Q: What does r2SCAN give for cubic Y6In2BO [Fm-3m]?
A: The wavelength of the reflectance dip is 660 nm and the reflectance at the dip is 45 %.

Task: estimate the r2SCAN result for Sc2Mg2Hf [I4/mmm].
Answer: wavelength of the reflectance dip 440 nm and reflectance at the dip 49 %

Q: What does r2SCAN give for NiPt3Ag2 [P-3m1]?
A: The wavelength of the reflectance dip is 410 nm and the reflectance at the dip is 50 %.

Q: What does r2SCAN give for tetragonal ScPt6Cu [P4/mmm]?
A: The wavelength of the reflectance dip is 610 nm and the reflectance at the dip is 54 %.